At the r2SCAN+U level, MgV4O10·4H2O (P-1) shows a total magnetic moment per formula unit of 2.00 μB.
At the r2SCAN-L level, Pt2NiAg (P4/mmm, tetragonal) shows a total magnetic moment per formula unit of 1.38 μB.
At the MS0 level, Nb2MoReTe8 (P3m1, trigonal) (remark: doubtful: the cells may be in different spin or electronic states, so their differences needn't come from the stated change; another spin order may be lower) shows a total magnetic moment per formula unit of 1.25 μB.
At the r2SCAN+rVV10 level, La4Mg3In (R-3m) shows a total magnetic moment per formula unit of 0.00 μB.
According to r2SCANh, LiCa3ErO5 (C2) (remark: 4f moments left out) has a total magnetic moment per formula unit of 0.00 μB.
According to WC, Ru2FeV (Fm-3m) has a total magnetic moment per formula unit of 4.08 μB.
At the rev-vdW-DF2 level, PdSiS3 (Pmma) shows a total magnetic moment per formula unit of 0.00 μB.
At the r²SCAN level, FeSn22SbO48 (Cmm2, orthorhombic) (remark: the magnetic order is undecided) shows a total magnetic moment per formula unit of 5.00 μB.
According to r2SCAN+rVV10, Bi15SbO8F32 (P1, triclinic) has a total magnetic moment per formula unit of 0.00 μB.
At the r²SCAN level, Fe5Al2Si (I4/mmm, tetragonal) shows a total magnetic moment per formula unit of 0.00 μB.
At the mTASK level, KNaMnH6 (F-43m, cubic) (remark: another spin order may be lower) shows a total magnetic moment per formula unit of 3.00 μB.
At the r²SCAN level, Nb6BiSb (Fmmm) shows a total magnetic moment per formula unit of 0.00 μB.
According to r2SCAN+U, Cs5RbZnFeO5 (Cm, monoclinic) has a total magnetic moment per formula unit of 4.00 μB.
According to r2SCAN+U, CaMn(BO3)2 (R-3, rhombohedral) has a total magnetic moment per formula unit of 0.00 μB.
At the PBEsol level, Fr2RhF5 (P4/mmm, tetragonal) shows a total magnetic moment per formula unit of 0.15 μB.
According to rev-vdW-DF2, Sr3MgCo2O6 (C2, monoclinic) (remark: not the ground state) has a total magnetic moment per formula unit of 6.0 μB.
According to HSE06, Mg2MnO3 (P2/c, monoclinic) has a total magnetic moment per formula unit of 0.00 μB.
According to r2SCAN+rVV10, Cu2MgSiS4 (Pmn21, orthorhombic) has a total magnetic moment per formula unit of 0.00 μB.
At the r2SCAN+rVV10 level, Cd5TeS4 (R3m, rhombohedral) shows a total magnetic moment per formula unit of 0.00 μB.
At the r²SCAN level, NaAgI2 (R-3m, rhombohedral) shows a total magnetic moment per formula unit of 0.00 μB.
According to PBE, TiV (Fd-3m, cubic) has a total magnetic moment per formula unit of 0.00 μB.
At the r²SCAN level, Mn2Co3Ga (P-3m1, trigonal) shows a total magnetic moment per formula unit of 4.32 μB.
At the r²SCAN level, NaIrO3 (Pm-3m) shows a total magnetic moment per formula unit of 1.89 μB.
According to PBEsol, ScWC2 (P63/m) has a total magnetic moment per formula unit of 0.00 μB.
According to HSE06, ThPTe (P21/c, monoclinic) has a total magnetic moment per formula unit of 0.00 μB.
At the r2SCAN+U level, Na3Cu(CO3)(PO4) (P21/m, monoclinic) shows a total magnetic moment per formula unit of 0.00 μB.
According to r²SCAN, ScRh3B (Pm-3m) has a total magnetic moment per formula unit of 0.00 μB.
According to r2SCAN+rVV10, WTe2 (Pnnm) has a total magnetic moment per formula unit of 0.00 μB.
At the r²SCAN level, Ba4In2O7 (P21/c, monoclinic) shows a total magnetic moment per formula unit of 0.00 μB.
According to r²SCAN, TaV2Os (F-43m, cubic) has a total magnetic moment per formula unit of 0.00 μB.
According to r²SCAN, K5Te (Pmmn, orthorhombic) has a total magnetic moment per formula unit of 0.00 μB.
According to r²SCAN, CrIr2Ni (I-4m2) has a total magnetic moment per formula unit of 0.00 μB.